DFT results

r²SCAN run on MgHgCd [Pnma, No. 62] finished: unit cell volume = 255.5 Å³, number of atoms in the cell = 12
MACE-MPA-0+D3(BJ) (machine-learned potential) run on In3GaSe3S [Cm] finished: unit cell volume = 449.7 Å³, number of formula units Z = 2
PBEsol run on Ru7Co [Fm-3m, No. 225] finished: unit cell volume (Z = 4) = 416.1 Å³
r²SCAN run on Al3BP4 [Amm2, No. 38] finished: unit cell volume = 292.4 Å³, number of atoms in the cell = 16, volume per atom = 18.27 Å³
optB88-vdW run on RhAgIr6 [P4/mmm, No. 123] finished: unit cell volume = 119.1 Å³, number of formula units Z = 1, volume per atom = 14.88 Å³
PET-OMAD-S (machine-learned potential) run on GaB3As3Sb [P3m1, No. 156] finished: unit cell volume = 133.9 Å³, number of atoms in the cell = 8
MACE-MPA-0 (machine-learned potential) run on ZnPbSeTe [P3m1] finished: unit cell volume = 135.9 Å³, number of atoms in the cell = 4, volume per atom = 33.98 Å³
r2SCAN+D4 run on GeSbI [P3m1, No. 156] finished: unit cell volume (3 atoms) = 104.0 Å³
r²SCAN run on WCo [P6_3/mmc, No. 194] finished: unit cell volume (Z = 6) = 155.2 Å³
r²SCAN run on InAuPdAg [P3m1, No. 156] finished: unit cell volume = 82.21 Å³, number of formula units Z = 1
PBEsol run on RuFeIr3 [C2/m] finished: unit cell volume = 266.5 Å³, number of atoms in the cell = 20, volume per atom = 13.33 Å³
PBEsol run on Ta3V2C5 [C2/m, No. 12] finished: unit cell volume = 203.9 Å³, number of atoms in the cell = 20
r2SCAN+rVV10 run on Na2HgPdCl6 [P1, No. 1] finished: unit cell volume (10 atoms) = 247.2 Å³, volume per atom = 24.72 Å³
r²SCAN run on BaLi2Te2 [I4/mmm, No. 139] finished: unit cell volume = 286.7 Å³, number of formula units Z = 2
rev-vdW-DF2 run on GeSb2Se4 [R3m, No. 160] finished: unit cell volume (hexagonal axes, 21 atoms) = 547.1 Å³, volume per atom = 26.05 Å³
r2SCAN+D3(BJ)-ATM run on CO2 [Pnma, No. 62] finished: unit cell volume = 169.4 Å³, number of formula units Z = 4
HSE06 run on TiNb [Imma, No. 74] finished: unit cell volume = 139.5 Å³, number of formula units Z = 4, volume per atom = 17.44 Å³
PBE+U run on Mn6SnO8 [Immm, No. 71] finished: unit cell volume = 462.9 Å³, number of atoms in the cell = 30
PET-OMat-S (machine-learned potential) run on Ca2Cu2Cr2TeS5 [Pm, No. 6] finished: unit cell volume = 233.4 Å³, number of formula units Z = 1, volume per atom = 19.45 Å³
r²SCAN run on BaTeO3 [R3m, No. 160] finished: unit cell volume (hexagonal axes, 15 atoms) = 263.6 Å³, volume per atom = 17.57 Å³
r²SCAN run on CoIr2Sn3 [Amm2, No. 38] finished: unit cell volume (Z = 2) = 227.8 Å³
HSE12s run on rocksalt ScSe [Fm-3m, No. 225] finished: unit cell volume (8 atoms) = 160.4 Å³, volume per atom = 20.04 Å³
PBEsol run on Zr2CuP [P2_1/m, No. 11] finished: unit cell volume (8 atoms) = 141.8 Å³
PBEsol+D3(BJ) run on LaCuAuGa2 [I-4m2] finished: unit cell volume (10 atoms) = 184.8 Å³
MACE-MPA-0+D3(BJ) (machine-learned potential) run on Hf2PtS2Se4 [Cm] finished: unit cell volume (Z = 2) = 400.5 Å³
r²SCAN run on La2Y3Pt4 [P2_1/c, No. 14] finished: unit cell volume (18 atoms) = 442.4 Å³
HSE06 run on Cu2SnSb [R-3m, No. 166] finished: unit cell volume (hexagonal axes) = 238.4 Å³, number of atoms in the cell = 12
PBEsol run on DyRu2Si2 [Fmmm] finished: unit cell volume = 325.3 Å³, number of atoms in the cell = 20, volume per atom = 16.26 Å³
r²SCAN run on wurtzite AlP [P6_3mc, No. 186] finished: unit cell volume = 82.28 Å³, number of atoms in the cell = 4, volume per atom = 20.57 Å³
r²SCAN run on Y2Hf3ZrRh6 [I4mm] finished: unit cell volume = 440.0 Å³, number of atoms in the cell = 24
r²SCAN run on Fe3RuSi4 [P4/mmm, No. 123] finished: unit cell volume = 86.08 Å³, number of atoms in the cell = 8, volume per atom = 10.76 Å³
HSE06 run on NiAgPd2Sn2 [P3m1] finished: unit cell volume = 99.11 Å³, number of atoms in the cell = 6, volume per atom = 16.52 Å³